Simulation summary

Crystal, Space group, System, Method, Remark, Result
Sc11Pt4Al9, Cmmm, -, r2SCAN meta-GGA, -, ΔHf -0.8 eV atom⁻¹
GaN, -, substitutional Sn impurity at the Ga site next to a substitutional F impurity at the N site, HSE06 hybrid DFT, shallow levels aren't counted, most positive stable charge state 3 e; most negative thermodynamically stable charge state 1 e
Sc2Au3In5, Cmc21, -, r2SCAN meta-GGA, -, nearest-neighbour Au–In distance 2.69 angstrom; nearest-neighbour Sc–Au distance 2.86 angstrom; nearest-neighbour Sc–In distance 3.15 angstrom
Cu2HfSn, P63/mmc, -, r2SCAN meta-GGA, -, principal component of the electric field gradient at the copper site -2.02 ×10²¹ V/m²; EFG asymmetry parameter η at the Cu site 0.00; abs(CQ) for Cu 10.7 MHz; highest Cu NQR frequency 5.37 MHz; principal component of the electric field gradient at the hafnium site 0.61 ×10²¹ V/m²; EFG asymmetry parameter η at the Hf site 0.00
Sn4GeSiC2, Pm, external pressure of 4 GPa, r2SCAN meta-GGA, -, electronic density of states near the Fermi level (within about 0.2 eV) 0.193 states/eV per atom
La40O60 glass, -, "substitutional Pt impurity at the La site, arithmetic mean over sites", r2SCAN meta-GGA, the same calculation in HSE06 failed its lab check; a learned potential made the glass, (1+/0) thermodynamic transition level above the valence band edge 1.06 eV; (0/1-) thermodynamic transition level above the valence band edge 1.04 eV; (1-/2-) thermodynamic transition level above the valence band edge 2.28 eV; (2-/3-) thermodynamic transition level above the valence band edge 1.57 eV; (1+/1-) thermodynamic transition level above the valence band edge 1.05 eV; (1-/3-) thermodynamic transition level above the valence band edge 1.93 eV
CsGaAl2I8, R-3, -, r²SCAN+rVV10, -, 5p-projected electron count per I site in the occupied bands 5.3; normalized first moment of the occupied I 5p projected density of states about the VBM -1.75 eV
Na2TiO3, C2/c, temp. 600 K, r2SCAN meta-GGA, -, "median phonon group velocity (heat-carrying modes, minimum-κ direction) 2.5 km/s; median phonon scattering time for heat-carrying modes in the direction of poorest heat conduction 2.6 ps"